Computed values

r²SCAN gives wolframite-type indium vanadate (P2/c) an avg. distance from In to its 6 NNs of 2.179 Å.